We ran HSE06 on Cu2TiP2 in No. 194 and found that its calculated band gap is 0.00 eV. We ran r²SCAN+rVV10 with HSE06 band edges on BaF2(110) (Fm-3m) grown on TiPtSn(110) (F-43m) and found that its valence offset (film less substrate) is -4.88 eV and its conduction offset (film less substrate) is 2.75 eV. When Ca2SiO4 in P21/c is calculated with HSE06, the calculated least direct gap is 6.51 eV and the calculated band gap with spin-orbit coupling is 6.51 eV. We ran r²SCAN on RhCoZr2As2 in No. 6 and found that its nearest neighbours (Co–As) is 2.49 Å, its nearest neighbours (Zr–Co) is 2.49 Å and its nearest neighbours (Zr–Rh) is 2.58 Å.